r²SCAN+U+rVV10 run on Rb₂V₂HCl₅ in Amm2 finished: density = 3.10 g/cm³
r2SCAN run on ThNiH₃ in Pm3̄m finished: density = 10.10 g/cm³, energy above competing phases = 195 meV/atom, cohesive energy = 3.84 eV/atom, states at Fermi level = 0.39 per eV per atom
r2SCAN run on ZrP₂S₆ in P4₂/m finished: density = 2.60 g/cm³, energy above competing phases = -15 meV/atom, cohesive energy = 4.15 eV/atom
r2SCAN run on Na₃NbS₄ in P4̄3m finished: density = 1.47 g/cm³, energy above competing phases = 72 meV/atom, cohesive energy = 3.94 eV/atom
r²SCAN+U run on Cs₃NiO₂(O₂) in P1̄ finished: density = 4.80 g/cm³, energy above competing phases = 34 meV/atom
r2SCAN run on SrZrTiO₅ in Pmn2₁ finished: density = 4.92 g/cm³, cohesive energy = 6.74 eV/atom
r²SCAN+rVV10 run on chalcopyrite LiInSe₂ finished: density = 4.49 g/cm³, energy above competing phases = -55 meV/atom, cohesive energy = 3.44 eV/atom [observed: LiInSe2 (orthorhombic, Pna21): density = 4.47 g/cm³]
r2SCAN run on Hf₄Sb₂H in P4mm, no spin finished: density = 12.02 g/cm³, cohesive energy = 5.15 eV/atom, states at Fermi level = 0.466 per eV per atom
r2SCAN run on HfVAl in R3̄m finished: density = 8.33 g/cm³, cohesive energy = 5.17 eV/atom, states at Fermi level = 0.77 per eV per atom
r2SCAN run on Na₄In₂F in Cmmm finished: density = 3.48 g/cm³, energy above competing phases = 60 meV/atom, cohesive energy = 2.36 eV/atom, states at Fermi level = 0.22 per eV per atom
r²SCAN+rVV10 run on CaRu2SiAs in P4/mmm finished: density = 6.62 g/cm³, energy above competing phases = 40 meV/atom, cohesive energy = 5.46 eV/atom, states at Fermi level = 0.42 per eV per atom
r2SCAN run on Mg₂Hg₂Al in P3 finished: density = 8.00 g/cm³, energy above competing phases = 18 meV/atom, cohesive energy = 1.75 eV/atom, states at Fermi level = 0.35 per eV per atom
r2SCAN run on K2AgF4 in P21/c finished: density = 3.59 g/cm³, energy above competing phases = -10 meV/atom, cohesive energy = 3.46 eV/atom
r2SCAN run on KNaTeO3 in P-3 finished: density = 3.83 g/cm³, energy above competing phases = 26 meV/atom, cohesive energy = 3.73 eV/atom
r2SCAN run on BaMnSb₂ in P4/nmm finished: density = 5.84 g/cm³, cohesive energy = 3.41 eV/atom, states at Fermi level = 0.09 per eV per atom
r2SCAN run on CaAl4 in I4/mmm finished: density = 2.34 g/cm³, energy above competing phases = -10 meV/atom, states at Fermi level = 0.28 per eV per atom [observed: CaAl4 (phase not stated): density = 2.33 g/cm³ (X-ray density)]
r2SCAN run on ZrIrSi in Pnma finished: density = 10.75 g/cm³, cohesive energy = 7.03 eV/atom, states at Fermi level = 0.56 per eV per atom
r²SCAN+rVV10 run on Na2CuAuO4 in P2/c finished: density = 6.31 g/cm³, energy above competing phases = 19 meV/atom, cohesive energy = 3.74 eV/atom
r2SCAN run on Y₃Th₂CoC₂ in Pmmm finished: density = 7.44 g/cm³, energy above competing phases = 137 meV/atom, cohesive energy = 5.73 eV/atom, states at Fermi level = 0.57 per eV per atom
r²SCAN+rVV10 run on CsLuS₂ in R3̄m finished: density = 5.63 g/cm³, energy above competing phases = -87 meV/atom, cohesive energy = 4.98 eV/atom
PBE run on BaZnSi in P6₃/mmc finished: density = 4.71 g/cm³, energy above competing phases = -41 meV/atom, cohesive energy = 2.91 eV/atom, states at Fermi level = 0.283 per eV per atom
r2SCAN run on NaBr3 in C2/m finished: density = 3.29 g/cm³, energy above competing phases = 23 meV/atom, cohesive energy = 2.15 eV/atom
PBE run on CaTaO₂N in Pnma finished: density = 7.13 g/cm³, energy above competing phases = 62 meV/atom, cohesive energy = 6.66 eV/atom
r2SCAN run on CsPtH in Cmcm finished: density = 6.93 g/cm³, cohesive energy = 3.25 eV/atom
PBE run on LiIr in Fd3̄m finished: density = 12.54 g/cm³, cohesive energy = 4.59 eV/atom, states at Fermi level = 0.75 per eV per atom
PBE run on TiPdIn in P6₃/mmc finished: density = 8.45 g/cm³, energy above competing phases = 3 meV/atom, cohesive energy = 4.21 eV/atom, states at Fermi level = 0.78 per eV per atom
r2SCAN run on CaGeO3 in R-3c finished: density = 5.13 g/cm³, energy above competing phases = 70 meV/atom, cohesive energy = 5.33 eV/atom [observed: CaGeO3 (perovskite, Pnma): density = 5.17 g/cm³]
r²SCAN+U run on MnRhO3 in Cc finished: density = 6.55 g/cm³, energy above competing phases = 18 meV/atom, states at Fermi level = 0.07 per eV per atom
r2SCAN run on SrCd₂Ga₂ in I4/mmm finished: density = 6.42 g/cm³, energy above competing phases = -17 meV/atom, cohesive energy = 2.33 eV/atom, states at Fermi level = 0.32 per eV per atom
r2SCAN run on PdCuSn₂ in P3̄m1 finished: density = 8.75 g/cm³, cohesive energy = 3.87 eV/atom, states at Fermi level = 0.312 per eV per atom
r²SCAN+U run on KMn₂O₄ in P2₁/m finished: density = 3.75 g/cm³
r2SCAN run on Ca₂CuO₃ in Pmmm finished: density = 4.26 g/cm³, energy above competing phases = 23 meV/atom, cohesive energy = 5.16 eV/atom [observed: Ca2CuO3 (Immm): density = 4.21 g/cm³ (single crystal, X-ray density)]